| compound | symmetry | method | remark | total moment μ_tot [μB per formula unit] |
|---|---|---|---|---|
| Rb2Li8Be2O7 | Cm | DFT-PBE | - | 0.00 |
| MnCoB2 | Pmn21 | r2SCAN+rVV10 | other calculations of this phase find no net moment | 2.16 |
| MnPd3Sb | P4/mmm | DFT-r2SCAN | - | 4.24 |
| Re4Tc | R-3m | DFT-r2SCAN | - | 0.00 |